Calculated properties

PBEsol, quasi-harmonic to first order, at constant pressure gives Ti3B4 (Immm) a C<sub>p</sub> at 300 K (PBEsol) of 116.9 J/(mol K). PBEsol, harmonic gives Rb<sub>2</sub>P<sub>2</sub>S<sub>6</sub> (Immm) (element: Rb) a ratio of upper to lower edge frequency of the lowest phonon band gap (PBEsol, 1 if no gap) of 1.11, an E<sub>ZPE</sub> from PBEsol phonons of 41.2 meV per atom, a S<sub>vib</sub> (298 K, PBEsol) of 357 J/(mol K), a harmonic C<sub>v</sub>(298 K) from PBEsol of 218 J/(mol K) and an average Rb vibrational frequency (PBEsol) of 60 1/cm. PBE gives CsCl-type IrAl an orientation-averaged linear thermal expansion coefficient α<sub>L</sub>(300 K) of 8.392 10⁻⁶/K, a Grüneisen parameter at 300 K of 2.135, a C<sub>P</sub>(T = 300 K) of 45.94 J/(mol K) and an absolute entropy at 298.15 K of 56.42 J/(mol K). PBEsol, harmonic, at constant volume predicts that CsBaAs (F-43m) has a harmonic C<sub>v</sub>(298 K) from PBEsol of 73.8 J/(mol K). In the lab, LaNbO4 (monoclinic fergusonite-type, C2/c) at ambient pressure shows a linear thermal expansion coefficient of 14 10⁻⁶/K (average below the monoclinic-tetragonal transition). PET-OMAD-S (machine-learned potential) predicts that monoclinic lanthanum niobate (LaNbO4) (pressurized to 12 GPa) has a frequency of the lowest Γ-point optical mode (negative values denote imaginary frequencies) of 87.07 1/cm, an orientation-averaged linear thermal expansion coefficient α<sub>L</sub>(300 K) of 4.215 10⁻⁶/K, a Grüneisen parameter at 300 K of 0.824, a C<sub>P</sub>(T = 300 K) of 116.88 J/(mol K) and an absolute entropy at 298.15 K of 126.06 J/(mol K). As measured, Cs2Se (phase not stated) has a heat capacity of 76 J/(mol K) (298.15 K). a learned potential, harmonic, at constant volume, on a structure that the potential relaxed and DFT didn't predicts that cesium selenide (Cs<sub>2</sub>Se) (P4/nmm) has a constant-volume heat capacity C<sub>V</sub> at 298 K (MLIP, harmonic approximation) of 74.1 J/(mol K). As measured, LiNO3 (R-3c) has a standard entropy of 90 J/(mol K) (298 K). PET-OMAD-S (machine-learned potential) predicts that LiNO3 (R-3c) has an absolute entropy at 298.15 K of 82.20 J/(mol K). PBEsol, harmonic predicts that sodium trifluoroberyllate (NaBeF<sub>3</sub>) (P2<sub>1</sub>/c) (element: Be) has a ratio of upper to lower edge frequency of the lowest phonon band gap (PBEsol, 1 if no gap) of 1.02, an E<sub>ZPE</sub> from PBEsol phonons of 64.8 meV per atom, a S<sub>vib</sub> (298 K, PBEsol) of 114.5 J/(mol K), a harmonic C<sub>v</sub>(298 K) from PBEsol of 96.5 J/(mol K), an average Be vibrational frequency (PBEsol) of 688 1/cm and a one-dimensional root mean square displacement of beryllium atoms at 298 K (PBEsol) of 0.116 Å.